DFT results

[r²SCAN] Cu5AlS4 [P-42m]: heat of formation = -0.41 eV per atom
[GGA-PBE] K3NbO4 [I-43m]: heat of formation = -2.13 eV per atom
[r²SCAN] TaTiSi2 [R-3m]: heat of formation = -0.28 eV per atom
[GGA-PBEsol] Li2CrO4 [Fd-3m]: heat of formation = -2.04 eV per atom; vs lab value: Li2CrO4 (R-3): formation enthalpy = -331.9 kcal/mol (298 K)